Calculations on the potassium cobalt platinum oxide K₂CoPt₂O₆ in C2/m with r2SCAN+U yield a magnetization of 0.23 T.

Calculations on intermetallic Co₅Pt₂ in C2/m with DFT (r2SCAN) yield a magnetization of 1.40 T and an electron spin polarisation at εF of -66 %.